{"compound": "orthorhombic ClFOSe", "space_group": "#29", "method": "r2SCAN+D4", "ρ_calc [g/cm³]": 3.05, "energy above the lowest-energy combination of other phases [meV per atom]": 19}